Computed values

Crystal, Symmetry, Case, Theory, Remark, Result, experiment
Cu4InAu3Sn4, I-42m, -, LAK, -, density of states within about 0.4 eV of the Fermi level 0.326 states/eV per atom, -
ZrGeO4, Cmmm, +0.75% biaxial strain in the (001) plane, r2SCANh, -, theoretical band gap 2.9 eV, -
CaCd2As2, P-3m1, -, DFT-r2SCAN, -, energy above hull 0.0 meV/atom; cohesive energy 2.74 eV/atom; density 5.69 g/cm³, "density 5.74 g/cm³ (CaAl2Si2 type, X-ray density, X-ray diffraction)"
CsAgMgTe2, I-4m2, -, r2SCAN+rVV10 shifted to the HSE06 gap, -, theoretical onset above band gap 0.07 eV; onset of direct absorption at 10 per μm 3.45 eV; direct absorption at 589 nm 0.00 per μm; efficiency of an ideal solar cell 0.5 μm thick by direct absorption 9.7 %, -
Ir5Pt4, I4/mmm, -, DFT-r2SCAN, -, bulk modulus 323 GPa, -
C5H8N2O2, Pnma, -, r2SCAN+rVV10, -, mean Bader basin volume (C) 9.2 Å³; mean Bader basin volume (H) 4.8 Å³; mean Bader basin volume (O) 18.8 Å³; mean Bader basin volume (N) 12.2 Å³, -
HfZr5Ga3, P63/mcm, -, DFT-r2SCAN, -, unscreened plasma energy of free electrons 3.89 eV; least unscreened plasma energy over polarisations 3.08 eV; lowest plasmon 16.51 eV; sunlight absorbed by an opaque piece 46 %; daylight through a 10 nm film 22 %; width of hyperbolic range 0.00 eV, -
C13H15NO5S, P-1, -, r2SCAN+rVV10, -, field gradient Vzz (N) -11.5 ×10²¹ V/m²; field gradient's asymmetry (N) 0.08; quadrupole coupling size (N) 5.67 MHz; highest NQR line (N) 4.37 MHz; field gradient Vzz (S) 3.90 ×10²¹ V/m²; field gradient's asymmetry (S) 0.08, -
InSbS2, C2/m, -, DFT-HSE06, -, volume 27 Å³/atom, -
In7AlAs8, F-43m, "Ni on In's site, site 4a at 0 0 0, in the growth that favours it most", r2SCAN+rVV10 with HSE06 band edges, -, formation energy with Fermi level at valence band top (charge 0) 1.53 eV; formation energy with Fermi level at valence band top (charge -1) 1.91 eV; formation energy with Fermi level at valence band top (charge -2) 3.19 eV, -
Pt3In2, P6_3/mmc, -, DFT-r2SCAN, -, bulk modulus 145 GPa, -
Mg2ZnSe2S, Cmc21, -, DD-r2SCANH with spin-orbit coupling, -, excess of the least direct gap over the band gap by DD-r2SCANH 0.00 eV, -
NbFeRuAl, F-43m, Mössbauer hyperfine parameters of 99Ru, DFT-r2SCAN, -, isomer shift against Ru metal (Ru) -0.12 mm/s; quadrupole coupling (Ru) 0.00 mm/s, -
Sc2PtCu2, Immm, -, DFT-r2SCAN, -, bulk modulus 122 GPa, -
Ca3Pt, Pnma, -, DFT-r2SCAN, -, mean Bader basin volume (Ca) 20.5 Å³; mean Bader basin volume (Pt) 59.9 Å³, -
orthorhombic BiSbSe3, Pnma, "Sb vacancy, in the growth that favours it most", r2SCAN+rVV10 with HSE06 band edges, further charges may be stable, formation energy with Fermi level in mid gap 1.13 eV, -
Sn3PtS4Se4, P3m1, -, rev-vdW-DF2, doubtful: it includes the strain energy of another functional's geometry, formation energy -0.4 eV/atom, -
Zr6GaSn2, P-62m, -, DFT-r2SCAN, -, theoretical band gap 0.0 eV, -
YCoIr2Ga4, R-3m, -, DFT-r2SCAN, -, shear modulus 53.2 GPa; Young's modulus 141 GPa; Poisson ratio 0.32; density 10.5 g/cm³; hydrostatic bulk modulus 128 GPa; universal anisotropy index 2.4, -
Ti3GeO8, P2/m, -, G0W0 with spin-orbit coupling, -, theoretical band gap 3.4 eV, -
AlGeF5, Immm, -, r2SCAN shifted to the HSE06 gap, -, refractive index at long wavelengths 1.57; electronic permittivity 2.46; refractive index at 589 nm 1.59; birefringence at long wavelengths 0.028; birefringence at 589 nm 0.033; Abbe number 40, -
calcium ferrite-type MgAl2O4, Pnma, "Al vacancy, site 4c at 0.06 0.25 0.38", r2SCAN with HSE06 band edges, further charges may be stable, unpaired electrons (charge +1) 0.00; unpaired electrons (charge -2) 1; unpaired electrons (charge -3) 0.00, -
La2Pt4SnGe3, P-4m2, -, DFT-r2SCAN, -, mean Bader basin volume (La) 21.3 Å³; mean Bader basin volume (Pt) 23.4 Å³; mean Bader basin volume (Sn) 18.5 Å³; mean Bader basin volume (Ge) 16.0 Å³, -
ScTaPt4, C2/m, -, DFT-r2SCAN, -, states at Fermi level with spin-orbit coupling 0.52 per eV per atom; cohesive energy with spin-orbit coupling 6.24 eV/atom, -